| Compound | Space group | System | Method | Remark | Formation enthalpy [eV/atom] |
|---|---|---|---|---|---|
| Ir4Rh | R-3m | - | DFT-r2SCAN | - | -0.01 |
| TiZrHf4N2 | Cmmm | (1+1) SL | OFR2 | doubtful: it includes the strain energy of another functional's geometry | -1.00 |